crystal, symmetry, functional, remark, result
MnSe2, P-3m1, LDA+SOC, -, magnetic moment 2.60 μB per formula unit
MnNiPdS6, P312, SCAN+rVV10, not the ground state, net moment per formula unit 2.98 μB
RbCuSe, Cmcm, r2SCAN+rVV10, -, magnetic moment per formula unit 0.00 μB
NbO(AsO4), P4/n, r2SCAN+rVV10, -, net moment 0.00 μB per formula unit
CsBiMoSe5, P1, r²SCAN, -, magnetic moment 0.00 μB/formula unit
La2FeRu2Ni, C2/m, r²SCAN, another spin order may be lower, total magnetic moment per formula unit 3.2 μB
Na5Fe4(O2)(PO4)5, C2, r2SCAN+U, -, total spin moment 0.00 μB per formula unit
CsKS, P63mc, GGA-PBE, -, net moment 0.00 μB per formula unit
Ga8BiAs7, F-43m, HSE, -, magnetic moment per formula unit 0.00 μB
Li10PbHg5Sn4Te20, I-4, r2SCAN+rVV10, -, magnetic moment per formula unit 0.00 μB
Tl2MnCrCl6, P21/c, r2SCAN+U, the magnetic order is undecided, magnetic moment 9.0 μB/formula unit
SrMnSn3, Pm-3m, LDA, not the ground state, net magnetic moment per formula unit 0.00 μB
CrF2, P21/c, r2SCAN+U, -, net magnetic moment 4.00 μB/formula unit
corundum-type V2O3, -, GGA-PBEsol, -, total magnetic moment per formula unit 2.19 μB
Pd3Fe, C2/m, GGA-PBE, another spin order may be lower, net moment per formula unit 4.08 μB
Ca2PO3N, Pnma, r²SCAN, -, net magnetic moment 0.00 μB/formula unit
CuV2O6, Amm2, B3PW91, another spin order may be lower, net magnetic moment per formula unit 1.00 μB
Li8GeO6, P63cm, r²SCAN, -, net magnetic moment 0.00 μB per formula unit
FeCuSb2, P-3m1, r²SCAN, -, magnetic moment 0.00 μB per formula unit
CaTi2Cr2O9, Pmmn, PBE+U, another spin order may be lower, net magnetic moment per formula unit 4.00 μB
Ti6In2Si, P-62m, r²SCAN, -, net magnetic moment 0.00 μB/formula unit
chalcopyrite CdGeP2, I-42d, r²SCAN, -, magnetic moment per formula unit 0.00 μB
FeHf2O5, Cmcm, r²SCAN, other calculations of this phase find no net moment, magnetic moment per formula unit 4.0 μB
CoIrAl2, Fm-3m, r²SCAN, -, magnetic moment 0.00 μB/formula unit
BiAs3O6, P21212, r2SCAN+rVV10, -, magnetic moment 0.00 μB per formula unit
CrAs, Pnma, vdW-DF2, in its own antiferromagnetic order, net magnetic moment per formula unit 0.00 μB
CsCl-type VFe, -, GGA-PBEsol, -, total magnetic moment per formula unit 0.75 μB
Ca2MgO3, P21/m, r²SCAN, -, magnetic moment per formula unit 0.00 μB
Ag3GaSiO5, P4/n, r²SCAN, -, total magnetic moment 0.00 μB/formula unit
Zr3O5(SO3), P21/c, r²SCAN, -, net magnetic moment 0.00 μB/formula unit
Nb3Ni3B2P, P-62m, r²SCAN, -, total magnetic moment 0.00 μB/formula unit
FeBi2F8, C2/m, r²SCAN, other calculations of this phase find no net moment, magnetic moment 4.00 μB/formula unit